PET-MAD-S 1.6 (machine-learned potential) run on Hg7S2Te5 [R3m] finished: energy of formation = -0.18 eV per atom
r2SCAN+rVV10 run on RaPH [R3m, rhombohedral] finished: volume = 26.7 Å³ per atom
r2SCAN meta-GGA run on AlAu6Mg5 [Immm, orthorhombic] finished: reflectance (450 nm) = 86 %, reflectance (550 nm) = 86 %, reflectance (633 nm) = 85 %, reflectance (650 nm) = 84 %
r2SCAN meta-GGA run on YPd3Au4 [Immm] finished: electrons per atom (filled shells, Y 4d) = 2.0, band centre from the Fermi level (filled shells, Y 4d) = -3.23 eV, electrons per atom (filled shells, Pd 4d) = 9.4, band centre from the Fermi level (filled shells, Pd 4d) = -2.61 eV, electrons per atom (filled shells, Au 5d) = 9.7, band centre from the Fermi level (filled shells, Au 5d) = -4.29 eV
r2SCAN meta-GGA run on W2O5 [C2/c], -2% biaxial strain in the (001) plane finished: lattice constant a = 12.47 Å, lattice constant b = 4.744 Å, lattice constant c = 5.550 Å, density = 9.246 g/cm³, mean distance to the nearest neighbour = 1.886 Å, shortest distance from W to its first shell of neighbours = 1.858 Å
r2SCAN meta-GGA run on Ga5PdLa3O14 [P321, trigonal] finished: field gradient Vzz (La) = -10.8 ×10²¹ V/m², field gradient's asymmetry (La) = 0.87, quadrupole coupling size (La) = 53.9 MHz, highest NQR line (La) = 10.6 MHz
PET-OMat-S+D3(BJ) (machine-learned potential) run on Y2InAlN4 [C2/m] (remark: without LO-TO splitting) finished: top optical phonon = 588 cm⁻¹
r2SCAN+rVV10 run on ZrCu2Ba2Se5 [C2/m, monoclinic] finished: rms displacement along one axis at 0 K (Ba) = 0.041 Å, rms displacement along one axis at 0 K (Cu) = 0.052 Å, rms displacement along one axis at 0 K (Zr) = 0.043 Å, rms displacement along one axis at 0 K (Se) = 0.043 Å